When Mg3ZnCd2Cl6 (C2/m) is calculated with DFT-PBEsol (remark: doubtful: it relaxed to a cell whose proportions differ from the given one's by over 8%), the cell volume (24 atoms) is 624.5 Å³.
We ran DFT-PBE on FeBC (P63mc) and found that its cell volume is 48.33 Å³ and its number of atoms in the cell is 6.
We ran AM05 on KLaHf2O6 (Fm-3m) and found that its cell volume is 549.9 Å³ and its number of formula units Z is 4.
We ran DFT-r2SCAN on La2GeAs (Cmcm) and found that its cell volume (16 atoms) is 461.0 Å³ and its volume per atom is 28.81 Å³.